Calculated properties

* alpha-quartz germanium dioxide, Al–vacancy complex (AlGe–VO): HSE06 (remark: shallow levels aren't counted) most negative thermodynamically stable charge state -1 e
* MoO<sub>2</sub>(10-1) [P2<sub>1</sub>/c]/CaP(10-10) [P-62m] interface: r²SCAN+rVV10 minimum interfacial distance 2.18 Å, interface dipole 1.92 eV
* cubic AgF<sub>6</sub>GaTl<sub>2</sub> (Fm-3m, no. 225): r²SCAN shifted to the HSE06 gap n<sub>∞</sub> 1.75, electronic dielectric constant 3.06, index of refraction n for 589 nm light 1.78, ν<sub>d</sub> 39, direct absorption edge (α = 1 μm⁻¹) 5.24 eV, computed blueshift of the absorption onset from the bandgap 0.67 eV
* Ba2P2S6 (P21/c), F on S's site, site 4e at 0.14 0.21 0.96: HSE06 (+/-) CTL above the VBM 2.14 eV, (+/-) CTL below the CBM 2.15 eV
* rhombohedral Cu<sub>3</sub>F<sub>12</sub>LaRb<sub>2</sub> (R-3m, no. 166): HSE06 computed E<sub>g</sub> (one spin channel) 7.49 eV
* Y2BiO5 (P-1): r²SCAN+rVV10 cell volume per atom 14.3 Å^3/atom
* tetragonal CoCr<sub>2</sub>Mn (P4mm, no. 99): r2SCAN principal EFG component V<sub>zz</sub> at the Mn site -0.81 ×10²¹ V/m², EFG asymmetry parameter η at the Mn site 0.00, magnitude of e²qQ/h at the Mn site 6.43 MHz, highest Mn NQR frequency 1.93 MHz, principal EFG component V<sub>zz</sub> at the Co site 0.93 ×10²¹ V/m², EFG asymmetry parameter η at the Co site 0.00
* InAlP (In fraction 0.0625)/AlGaP (Al fraction 0.8125) heterojunction grown on GaP(001): HSE06 + SOC conduction band offset E<sub>c</sub>(second layer) − E<sub>c</sub>(first layer) 0.089 eV, valence band offset E<sub>v</sub>(first layer) − E<sub>v</sub>(second layer) -0.030 eV, computed band gap E<sub>g</sub> of the first layer 2.150 eV, computed band gap E<sub>g</sub> of the second layer 2.208 eV
* cubic Ni<sub>2</sub>Ti (Fd-3m, no. 227): MACE-MPA-0 (machine-learned potential) cell volume per atom 12.7 Å^3/atom
* triclinic F<sub>6</sub>HRuTl (P1, no. 1): r2SCAN energy above the hull (EAH) 22 meV atom⁻¹, cohesive energy E<sub>c</sub> 3.70 eV per atom, mass density 5.09 g/cm3, SOC-corrected formation energy -1.904 eV per atom
* orthorhombic Ge<sub>2</sub>Hg<sub>3</sub>K<sub>2</sub>Se<sub>8</sub> (Aea2, no. 41): r²SCAN+rVV10 shifted to the HSE06 gap n<sub>∞</sub> 2.52, electronic dielectric constant 6.35, index of refraction n for 589 nm light 2.77, long-wavelength refractive-index anisotropy 0.305, birefringence (λ = 589 nm) 0.368, direct absorption edge (α = 1 μm⁻¹) 2.48 eV
* chalcopyrite zinc silicon arsenide: Boltzmann equation in r²SCAN coherence fraction κ<sub>C</sub>/(κ<sub>P</sub> + κ<sub>C</sub>) at 300 K from r2SCAN BTE calculations 0.71 %, max-to-min anisotropy ratio of the phonon thermal conductivity at 300 K from r²SCAN BTE calculations 1.08, worst-direction phonon thermal conductivity k<sub>ph</sub> at 300 K (Boltzmann transport, r2SCAN) 20.80 W m⁻¹ K⁻¹, mean relative phonon linewidth at 300 K (BTE, r2SCAN) 0.46 %, average lattice thermal conductivity at 300 K from the Boltzmann transport equation with r2SCAN 21.98 W m⁻¹ K⁻¹ [lab value: thermal conductivity 0.14 W/(cm K), or 14 W/(m K) (300 K)]